First-principles data

[LDA] Cu3In (space group Fm-3m): density = 9.67 g/cm³, energy above competing phases = 58 meV/atom, states at Fermi level = 0.26 per eV per atom